{"compound": "HfCr2", "space_group": "Fd-3m", "experiment": "HfCr2 (C14, P63/mmc): density 10.2 g/cm³", "method": "r2SCAN+rVV10", "density [g/cm^3]": 10.78, "ΔE vs. competing phases [meV atom⁻¹]": 79, "cohesion energy [eV/atom]": 4.65, "density of states at the Fermi level [per eV per atom]": 0.49}
{"compound": "triclinic FeCrF5", "space_group": "P-1, No. 2", "method": "r2SCAN+U", "density [g/cm^3]": 3.79}
{"compound": "orthorhombic Mn7Co5Po2", "space_group": "Amm2, No. 38", "method": "r²SCAN", "density [g/cm^3]": 7.63, "cohesion energy [eV/atom]": 3.74, "density of states at the Fermi level [per eV per atom]": 0.389}
{"compound": "triclinic Y2MoO5(O2)", "space_group": "P-1, No. 2", "method": "r2SCAN+rVV10", "density [g/cm^3]": 5.40, "ΔE vs. competing phases [meV atom⁻¹]": 161, "cohesion energy [eV/atom]": 6.25}
{"compound": "amorphous Zr33.33O66.67", "method": "r2SCAN+rVV10", "remark": "a learned potential made the glass", "density [g/cm^3]": 5.51}
{"compound": "orthorhombic Mg5Pd6Si", "space_group": "Cmmm, No. 65", "method": "r²SCAN", "density [g/cm^3]": 7.13, "ΔE vs. competing phases [meV atom⁻¹]": 10, "cohesion energy [eV/atom]": 3.85, "density of states at the Fermi level [per eV per atom]": 0.37}
{"compound": "β-zinc diphosphide", "experiment": "density 3.55 g/cm³ (β, monoclinic)", "method": "r²SCAN", "density [g/cm^3]": 3.59, "ΔE vs. competing phases [meV atom⁻¹]": -121, "cohesion energy [eV/atom]": 3.08}
{"compound": "tetragonal Na2Zn2O3", "space_group": "P43212, No. 96", "method": "r²SCAN", "density [g/cm^3]": 4.21, "ΔE vs. competing phases [meV atom⁻¹]": -16, "cohesion energy [eV/atom]": 3.53}
{"compound": "Sc4GaTe", "space_group": "P4/nmm", "method": "r2SCAN+rVV10", "density [g/cm^3]": 4.78, "ΔE vs. competing phases [meV atom⁻¹]": 55, "cohesion energy [eV/atom]": 4.44, "density of states at the Fermi level [per eV per atom]": 0.47}
{"compound": "triclinic Ag16Zn8ZrSi7O32", "space_group": "P1, No. 1", "method": "r2SCANh", "density [g/cm^3]": 6.01, "ΔE vs. competing phases [meV atom⁻¹]": 33}
{"compound": "rhombohedral Li2MgHf2N4", "space_group": "R-3m, No. 166", "method": "r²SCAN", "density [g/cm^3]": 7.96, "ΔE vs. competing phases [meV atom⁻¹]": 9, "cohesion energy [eV/atom]": 5.60}
{"compound": "Lu3ZrO", "space_group": "Pm-3m", "method": "r²SCAN", "density [g/cm^3]": 9.958, "average nearest-neighbour interatomic distance [Å]": 2.558, "unit-cell edge length a [Å]": 4.724, "mean bond length between the Lu site and its 2 nearest neighbours [Å]": 2.362}